Crystal & Symmetry & System & Theory & Remark & Result \\
\hline
P-4m2 InGaAs2(100) [zincblende (110)] on R-3m CdCN2(01-12) & - & - & r2SCAN+rVV10 & - & W$_{sep}$ 0.481 J m-2; minimum distance across the interface d$_{min}$ 2.34 Å; interfacial dipole energy 0.736 eV \\
La2Si2O7 & C2/m & - & MACE-MPA-0+D3(BJ) (machine-learned potential) & - & lowest zone-center optical phonon frequency (negative if imaginary) 47.90 cm-1 \\
Ba3Sc2O5F2 & I4/mmm & at 300 K & DFT (r2SCAN) & - & a-axis phonon thermal conductivity κ$_{ph}$ 4.4 W m-1 K-1; κ$_{lat}$ (b axis) 4.4 W m-1 K-1; lattice thermal conductivity along the c axis 1.9 W m-1 K-1 \\
RbNbSeS & P63mc & - & hybrid DFT (HSE06) & - & calculated direct gap E$_{g}$^dir 1.49 eV; calculated E$_{g}$^SOC 1.22 eV \\
NaLiRhO3 & C2/m & - & hybrid DFT (HSE06) & - & largest unsigned sphere-projected magnetic moment among rhodium sites 0.59 Bohr magnetons; largest unsigned sphere-projected magnetic moment among oxygen sites 0.12 Bohr magnetons \\
cubic Ti$_{2}$FeIr & Fm$\bar{3}$m, no. 225 & (1 1 0) surface, 4.3 Å thick film & DFT (LDA) & doubtful: it includes the strain energy of another functional's geometry & specific surface energy 2.62 J m-2 \\
tetragonal Hf$_{2}$FeAl & P4/mmm, no. 123 & - & DFT (r2SCAN) & - & resistivity × MFP, worst axis 35.1 ×10⁻¹⁶ Ω m² \\
monoclinic IrCu$_{3}$ & C2/m, no. 12 & (001) in-plane biaxial strain of +1% & DFT (r2SCAN) & - & longest Cu bond length in the first coordination shell 2.672 Å; relative change in the (001) interplanar spacing -1.432 % \\
cubic SiAs$_{4}$Se$_{8}$ & F$\bar{4}$3m, no. 216 & Se$_{\mathrm{i}}$, in the growth regime where the defect forms most readily & r2SCAN+rVV10 with HSE06 band edges & - & formation energy in the +4 charge state with the Fermi level at the valence band maximum 1.04 eV; formation energy in the +3 charge state with the Fermi level at the valence band maximum 1.01 eV; formation energy in the +2 charge state with the Fermi level at the valence band maximum 0.83 eV; formation energy in the +1 charge state with the Fermi level at the valence band maximum 1.47 eV; formation energy in the 0 charge state with the Fermi level at the valence band maximum 1.67 eV; formation energy in the -2 charge state with the Fermi level at the valence band maximum 3.78 eV \\
monoclinic SrMgB$_{2}$O$_{5}$ & P2$_{1}$/c, no. 14 & Li$_{\mathrm{Mg}}$ & r2SCAN with HSE06 band edges & further charges may be stable & unpaired electron count at charge 0 1; unpaired electron count at charge -1 0.00 \\
tetragonal TiTa$_{2}$Mn & P4/mmm, no. 123 & - & DFT (r2SCAN) & - & G 85.0 GPa; Young's modulus of elasticity 222 GPa; Poisson ratio (ν) 0.31; D$_{calc}$ 12.2 g cm⁻³; inverse volume compressibility 189 GPa; elastic anisotropy (universal index) 0.46 \\
tetragonal BaAu$_{2}$S$_{2}$ & I4$_{1}$/amd, no. 141 & holes & r2SCAN with spin–orbit coupling & - & peak τ-scaled power factor σS²/τ at 300 K 16 ×10¹⁰ W/(m K² s); peak τ-scaled power factor σS²/τ at 600 K 31 ×10¹⁰ W/(m K² s); peak τ-scaled power factor σS²/τ at 900 K 43 ×10¹⁰ W/(m K² s) \\
cubic RuAs$_{3}$ & Im$\bar{3}$, no. 204 & - & DFT (r2SCAN) & - & V/N 19.3 A^3/atom \\
orthorhombic MoNb$_{2}$WSe$_{8}$ & Pmm2, no. 25 & - & r2SCAN+D3(BJ)-ATM & - & calculated VBM–CBM gap 0.00 eV \\
monoclinic SrEu(OH)$_{2}$Br$_{2}$ & Cm, no. 8 & - & DFT (r2SCAN) & - & average electron effective mass 0.38 m₀ \\
SrYCuS3 & Pnma & - & DFT (r2SCAN) & - & effective mass of holes in the b direction 0.57 m₀; m$_{h}$* (∥ a) 1.6 m₀; hole effective mass along [001] 3.3 m₀ \\